* orthorhombic BrLaO2Sr (Cmcm): r²SCAN effective hole mass along the crystallographic c axis 1.2 m_0, hole effective mass along [100] 1.7 m_0
* monoclinic AgCsPaTe3 (P21/m): r²SCAN+rVV10 effective mass of holes in the [101] direction 35 m_0
* tetragonal F4La2S (P42/mnm): r²SCAN in-plane (ab) hole effective mass 9.9 m_0, effective hole mass along the crystallographic c axis 1.7 m_0
* monoclinic K3O8OsTl3 (C2/m): r²SCAN hole eff. mass (2° from c) 2.5 m_0, b-axis hole mass m_h,b 3.0 m_0, hole effective mass at 2° from the normal to the bc plane 29 m_0
* rhombohedral HgO8PbTc2 (R-3m): r²SCAN in-plane (ab) hole effective mass 4.4 m_0, effective hole mass along the crystallographic c axis 1.5 m_0
* triclinic C16H22O2 (P-1): r²SCAN+rVV10 effective hole mass 12° away from the [10−1] direction 35 m_0
* rhombohedral AlB2GaO6 (R-3): r²SCAN in-plane (ab) hole effective mass 1.9 m_0, effective hole mass along the crystallographic c axis 2.6 m_0
* monoclinic AgF8Ni2Zn (C2/m): r²SCAN+U b-axis hole mass m_h,b 10 m_0, hole eff. mass (2° from c) 15 m_0, hole effective mass at 2° from the normal to the bc plane 35 m_0
* hexagonal Cs2Mo3O12Te (P63): r²SCAN in-plane (ab) hole effective mass 30 m_0, effective hole mass along the crystallographic c axis 7.4 m_0
* monoclinic C13H12N2O2 (Cc): r²SCAN+rVV10 b-axis hole mass m_h,b 7.0 m_0, hole effective mass at 12° from the normal to the bc plane 9.6 m_0, hole eff. mass (12° from c) 29 m_0
* monoclinic FeFrSe2 (C2/c): r²SCAN+rVV10 hole eff. mass (11° from c) 0.67 m_0, b-axis hole mass m_h,b 1.2 m_0, hole effective mass at 11° from the normal to the bc plane 4.0 m_0
* monoclinic Bi14Mo5O36 (C2): r²SCAN b-axis hole mass m_h,b 14 m_0, effective hole mass along the crystallographic c axis 16 m_0, hole effective mass perpendicular to the bc plane 30 m_0
* tetragonal FK2O10ScSi4 (I4/m): r²SCAN in-plane (ab) hole effective mass 2.7 m_0, effective hole mass along the crystallographic c axis 20 m_0
* monoclinic CaF7Sr2 (C2/m): r²SCAN hole effective mass perpendicular to the bc plane 7.7 m_0, b-axis hole mass m_h,b 7.7 m_0, effective hole mass along the crystallographic c axis 33 m_0
* orthorhombic HfO4Sr2 (Pbam): r²SCAN b-axis hole mass m_h,b 1.7 m_0, effective hole mass along the crystallographic c axis 2.2 m_0, hole effective mass along [100] 6.6 m_0
* orthorhombic CdGeN2 (Pna21): r²SCAN effective hole mass along the crystallographic c axis 0.82 m_0, hole effective mass along [100] 1.9 m_0, b-axis hole mass m_h,b 3.8 m_0